* CaZnF4 [I4_1/a], absolute temperature 300 K: r²SCAN single-grain lattice thermal conductivity κl (a axis, 100 nm grain) 2.2 W/mK, lattice contribution to the thermal conductivity along b within one grain of size 100 nm 2.2 W/mK, phonon thermal conductivity in the c direction inside one 100 nm grain 1.6 W/mK
* MnCo2Ge [Fm-3m], at 2.5 GPa: HISS (remark: doubtful) lowest zone-center optical phonon frequency (negative if imaginary) 178.4 cm⁻¹
* C10H3Cl6NO [P2_1]: r2SCAN+rVV10 unsigned quadrupole coupling constant (QCC) of N 3.85 MHz, maximum nitrogen nuclear quadrupole resonance (NQR) frequency 3.02 MHz
* CrTi3S6 [R-3]: r²SCAN EFG tensor eigenvalue Vzz for Cr -1.11 ×10²¹ V/m², (Vxx − Vyy)/Vzz at the Cr site 0.00, unsigned quadrupole coupling constant (QCC) of Cr 4.03 MHz, maximum chromium nuclear quadrupole resonance (NQR) frequency 2.02 MHz, EFG tensor eigenvalue Vzz for S 2.89 ×10²¹ V/m², (Vxx − Vyy)/Vzz at the S site 0.59
* Ca2AgGa3Ge4 [P-4m2], Cu substituting for Ag, 16.7% Cu: r²SCAN (remark: doubtful: the cells may differ in a second way, such as a distortion that only some of them made, so their differences needn't come from the stated change) average DOS within approximately ±0.4 eV of the Fermi level 0.239 states/eV per atom
* Ba6MgZn5 [Cmmm]: r²SCAN average Bader charge of Ba 1.01 e, average Bader charge of Mg -0.58 e, average Bader charge of Zn -1.10 e
* IrSn4 [P3121]: r²SCAN C11 147 GPa, C12 61.6 GPa, C13 54.8 GPa, C33 178 GPa, C44 54.6 GPa, C14 11.0 GPa
* osarsite (OsAsS) [P21/c]: r²SCAN energy above the convex hull 0.0 meV atom⁻¹, atomization energy per atom 5.09 eV/atom, density 10.03 g/cc, ΔEf with SOC -0.424 eV/atom [measured: density 10.07 g/cm³ (arsenopyrite type, 298 K, X-ray density)]
* BeCdSi2P4 [I-4], antisite Be on the Si sublattice (BeSi), 2b position, fractional coordinates 0, 0, 0.5: r2SCAN with HSE06 band edges (remark: further charges may be stable) acceptor ionization energy (0/-) 0.25 eV, (0/-) defect level below the bottom of the conduction band 1.81 eV, (-/2-) defect level above the top of the valence band 0.59 eV, (-/2-) defect level below the bottom of the conduction band 1.46 eV
* Sr3La3MgTe8 [R-3m]: r2SCAN+rVV10 (remark: metallic, and in good metals electrons carry most of the heat) Pugh's ratio B/G 1.87, speed of sound (longitudinal) 3.66 km s⁻¹, S-wave velocity VS 2.05 km s⁻¹, average elastic wave velocity vm 2.28 km s⁻¹, Debye temperature 204 K, amorphous limit of the lattice thermal conductivity 0.39 W/mK
* Ca4Ag5Ge3 [Cm]: r²SCAN maximum ρλ over the transport axes 109 ×10⁻¹⁶ Ω m²
* CsPuGeTe3 [P21/m]: r2SCAN+rVV10 absolute local spin moment on Pu including SOC 4.78 Bohr magnetons, total ms (with SOC) 4.87 μB per formula unit
* Li4SnVO6 [C2]: r2SCAN+U hole effective mass at 3° from [101] 3.8 m0, hole effective mass along the b axis 11 m0, hole effective mass at 4° from [10−1] 24 m0
* Ru2Si/Si (111) metal-semiconductor junction, with segregated Al: r2SCAN with HSE06 band edges (remark: this method failed its lab check) n-type Schottky barrier 0.66 eV, p-type Schottky barrier 0.46 eV
* film of Cu3TaS4 (100) on BaWO4 (001): r2SCAN+rVV10 shortest nearest-neighbor distance across the interface 2.00 Å
* Na2CuAlF7 [Imma]: r²SCAN me* 10.00 m0
* CoSbS2 [R-3m]: r²SCAN imaginary part of the dielectric constant due to interband transitions at 0.5 eV 2.1, imaginary part of the dielectric constant due to interband transitions at 0.75 eV 4.8, imaginary part of the dielectric constant due to interband transitions at 1 eV 13, imaginary part of the dielectric constant due to interband transitions at 1.25 eV 18, imaginary part of the dielectric constant due to interband transitions at 1.5 eV 20, imaginary part of the dielectric constant due to interband transitions at 2 eV 16
* beta-Ca3Al2N4: r²SCAN C44 93.2 GPa, C55 83.0 GPa, C66 83.1 GPa, C15 -22.1 GPa, C25 22.2 GPa, C35 14.7 GPa
* Sr2NCl [R-3m]: r²SCAN one-dimensional r.m.s. amplitude of vibration of strontium atoms at 298 K 0.089 Å, one-dimensional r.m.s. amplitude of vibration of nitrogen atoms at 298 K 0.096 Å, one-dimensional r.m.s. amplitude of vibration of chlorine atoms at 298 K 0.113 Å
* TlYTe2 [R-3m], absolute temperature 300 K: r2SCAN+rVV10 a-axis lattice thermal conductivity 1.4 W/mK, κ_lat (b axis) 1.4 W/mK, lattice thermal conductivity along [001] 1.3 W/mK
* BeCN2 [I-4m2]: r²SCAN (remark: without LO-TO splitting) highest-frequency Γ mode without LO–TO splitting 2151 cm⁻¹
* chondrodite Mg5Si2O8F2: diffusion Monte Carlo on cohesion (with LDA's fixed nodes) cohesive energy E_coh from diffusion quantum Monte Carlo 5.72 eV/atom
* Ti6O2N [Pnnm]: r²SCAN imaginary part of the dielectric constant due to interband transitions at 0.5 eV 46, imaginary part of the dielectric constant due to interband transitions at 0.75 eV 31, imaginary part of the dielectric constant due to interband transitions at 1 eV 32, imaginary part of the dielectric constant due to interband transitions at 1.25 eV 28, imaginary part of the dielectric constant due to interband transitions at 1.5 eV 24, imaginary part of the dielectric constant due to interband transitions at 2 eV 21
* Sn7S6Se [R-3]: r²SCAN volume per atom 24.9 Å3/atom
* CdHgSTe [R3m], -2.4% (10-10) biaxial strain: rev-vdW-DF2 volume per atom 30.6 Å3/atom
* film of K (110) on α-W (110): r2SCAN+rVV10 work of separation 1.12 J/m2, shortest nearest-neighbor distance across the interface 3.22 Å, V_CPD -2.58 eV
* Ba2Ni2Ga [C2/c]: r²SCAN L* 77, CIELAB a* 1, CIELAB b* 1, CIELAB chroma C* 1
* cubic CsVF3, neutral interstitial H atom (H_i), supercell of 30 atoms: OFR2 total spin moment per cell 0.999 Bohr magnetons, highest spin moment of any atom 2.650 Bohr magnetons
* a-Y40O60, interstitial Ni atom (Ni_i), average over sites: r²SCAN (remark: the same calculation in HSE06 failed its lab check; a learned potential made the glass) (3+/2+) defect level above the top of the valence band 0.41 eV, (2+/+) defect level above the top of the valence band 1.77 eV, (+/0) defect level above the top of the valence band 2.58 eV
* Sn2SiSe4 [P2_1/m], Mössbauer hyperfine parameters of 119Sn: r2SCAN+rVV10 average Mössbauer isomer shift (IS) referenced to CaSnO3 or SnO2 3.61 mm/s
* Al4GaN5 [Immm]: r²SCAN lowest zone-center optical phonon frequency (negative if imaginary) 172.3 cm⁻¹
* TiPt3Cu2 [P2/m]: r²SCAN average DOS within approximately ±0.4 eV of the Fermi level 0.391 states/eV per atom